Calculated properties

Formula; Symmetry; Functional; Remark; Result
Nb2PtNiSi2; P21/m; PBEsol; -; unit-cell volume (12 atoms) 169.0 Å³
Sn3GeO8; Immm; MACE-MPA-0 (machine-learned potential); -; "unit-cell volume 284.0 Å³; number of atoms in the cell 24"
cerium zirconium palladium antimonide (CeZrPd2Sb2); P-3m1; HSE06; not the ground state; "unit-cell volume (Z = 1) 132.5 Å³; volume per atom 22.09 Å³"
strontium cadmium germanide (SrCd4Ge3); P4/mmm; HSE06; -; unit-cell volume (Z = 1) 191.3 Å³